DFT results

Crystal  Symmetry  Method  Result
CaY2Ag6  P6/mmm  r²SCAN  electrons per atom (filled shells, Y 4d) 2.1; band centre from the Fermi level (filled shells, Y 4d) -2.05 eV; electrons per atom (filled shells, Ag 4d) 9.8; band centre from the Fermi level (filled shells, Ag 4d) -5.05 eV
AcPO$_4$  P2$_1$/c, no. 14  r²SCAN  electrons per atom (filled shells, Ac 6d) 1.0; band centre from the valence band top (filled shells, Ac 6d) -3.09 eV; electrons per atom (filled shells, Ac 5f) 0.4; band centre from the valence band top (filled shells, Ac 5f) -2.48 eV; electrons per atom (filled shells, P 3p) 1.0; band centre from the valence band top (filled shells, P 3p) -4.70 eV
Pd$_3$Cu$_4$Ag  I4/mmm, no. 139  r²SCAN  electrons per atom (filled shells, Pd 4d) 9.5; band centre from the Fermi level (filled shells, Pd 4d) -2.63 eV; electrons per atom (filled shells, Cu 3d) 9.8; band centre from the Fermi level (filled shells, Cu 3d) -2.11 eV; electrons per atom (filled shells, Ag 4d) 9.8; band centre from the Fermi level (filled shells, Ag 4d) -4.92 eV
La$_2$Ni$_3$Cu  Fmmm, no. 69  r²SCAN  electrons per atom (filled shells, La 5d) 2.3; band centre from the Fermi level (filled shells, La 5d) -2.45 eV; electrons per atom (filled shells, La 4f) 0.2; band centre from the Fermi level (filled shells, La 4f) -1.81 eV; electrons per atom (filled shells, Ni 3d) 8.9; band centre from the Fermi level (filled shells, Ni 3d) -1.78 eV
NbIr$_4$Zn$_3$  P4/mmm, no. 123  r²SCAN  electrons per atom (filled shells, Nb 4d) 4.2; band centre from the Fermi level (filled shells, Nb 4d) -3.90 eV; electrons per atom (filled shells, Ir 5d) 8.3; band centre from the Fermi level (filled shells, Ir 5d) -3.00 eV; electrons per atom (filled shells, Zn 3d) 10; band centre from the Fermi level (filled shells, Zn 3d) -7.21 eV
Zr$_3$Ir$_2$Zn  Pmma, no. 51  r²SCAN  electrons per atom (filled shells, Zr 4d) 3.2; band centre from the Fermi level (filled shells, Zr 4d) -2.57 eV; electrons per atom (filled shells, Ir 5d) 7.9; band centre from the Fermi level (filled shells, Ir 5d) -3.24 eV; electrons per atom (filled shells, Zn 3d) 9.9; band centre from the Fermi level (filled shells, Zn 3d) -7.36 eV
V$_2$Rh$_3$Ge  Cmmm, no. 65  r²SCAN  electrons per atom (filled shells, V 3d) 3.8; band centre from the Fermi level (filled shells, V 3d) -2.08 eV; electrons per atom (filled shells, Rh 4d) 8.3; band centre from the Fermi level (filled shells, Rh 4d) -3.29 eV; electrons per atom (filled shells, Ge 4s) 1.4; band centre from the Fermi level (filled shells, Ge 4s) -9.88 eV
Mo$_3$SeBr$_7$  P3m1, no. 156  r2SCAN+U+rVV10  electrons per atom (filled shells, Mo 4d) 4.7; band centre from the valence band top (filled shells, Mo 4d) -2.82 eV; electrons per atom (filled shells, Se 4p) 4.4; band centre from the valence band top (filled shells, Se 4p) -1.90 eV; electrons per atom (filled shells, Br 4p) 5.3; band centre from the valence band top (filled shells, Br 4p) -2.62 eV